DFT results

compound & symmetry & method & result \\
\hline
TiPt5Zn2 & #139 & r2SCAN & hull distance 30 meV per atom; energy of cohesion 5.25 eV atom⁻¹; DOS(EF) 0.50 per eV per atom; unenhanced Sommerfeld coefficient γ 9.52 mJ/(mol K²); crystallographic density Dx 16.35 g/cc; formation energy E_f calculated with spin–orbit coupling (SOC) -0.721 eV atom⁻¹ \\
Th2In & I4/mcm & r2SCAN & hull distance 8 meV per atom; energy of cohesion 5.04 eV atom⁻¹; DOS(EF) 0.81 per eV per atom; unenhanced Sommerfeld coefficient γ 5.76 mJ/(mol K²); crystallographic density Dx 10.39 g/cc; formation energy E_f calculated with spin–orbit coupling (SOC) -0.291 eV atom⁻¹ \\
rock salt scandium(II) oxide (ScO) & - & r2SCAN & hull distance 98 meV per atom; energy of cohesion 6.55 eV atom⁻¹; DOS(EF) 0.45 per eV per atom; unenhanced Sommerfeld coefficient γ 2.14 mJ/(mol K²); crystallographic density Dx 4.61 g/cc \\
La2RhIrSn4 & #38 & r2SCAN & hull distance 9 meV per atom; energy of cohesion 4.99 eV atom⁻¹; DOS(EF) 0.44 per eV per atom; unenhanced Sommerfeld coefficient γ 8.24 mJ/(mol K²); crystallographic density Dx 8.70 g/cc; formation energy E_f calculated with spin–orbit coupling (SOC) -0.798 eV atom⁻¹ \\
La2Ag4Zn3 & #69 & r2SCAN & hull distance 19 meV per atom; energy of cohesion 2.93 eV atom⁻¹; DOS(EF) 0.51 per eV per atom; unenhanced Sommerfeld coefficient γ 10.71 mJ/(mol K²); crystallographic density Dx 8.15 g/cc \\
Ni4Sn & Imma & r2SCAN & hull distance 73 meV per atom; energy of cohesion 4.41 eV atom⁻¹; DOS(EF) 0.85 per eV per atom; unenhanced Sommerfeld coefficient γ 10.05 mJ/(mol K²); crystallographic density Dx 9.56 g/cc; formation energy E_f calculated with spin–orbit coupling (SOC) -0.034 eV atom⁻¹ \\
Ti3Mn2Fe & #123 & r2SCAN & hull distance 5 meV per atom; energy of cohesion 4.35 eV atom⁻¹; DOS(EF) 0.71 per eV per atom; unenhanced Sommerfeld coefficient γ 10.02 mJ/(mol K²); crystallographic density Dx 6.31 g/cc \\
Sc7Ir2Te2 & Imm2 & r2SCAN & hull distance 6 meV per atom; energy of cohesion 5.25 eV atom⁻¹; DOS(EF) 0.57 per eV per atom; unenhanced Sommerfeld coefficient γ 14.7 mJ/(mol K²); crystallographic density Dx 6.53 g/cc; formation energy E_f calculated with spin–orbit coupling (SOC) -0.972 eV atom⁻¹ \\